First-principles data

AgHgTe2Tl in No. 62, temperature: 600 / self-consistent phonons (a learned potential corrected by r2SCAN, on DFT's structure as the potential relaxed it when warm) / SCPH vibrational entropy S_vib at 600 K (r2SCAN-corrected potential): 372.5 J/(mol K) / σ^A (600 K, SCPH, r2SCAN-corrected MLIP, no zero-point motion): 0.58
SnY3 in No. 82 / PET-OMat, by thermodynamic integration / T_m (universal MLIP): 1045 K / latent heat of fusion (universal MLIP): 26.0 kJ/mol / volume change on melting (universal potential): -0.2 %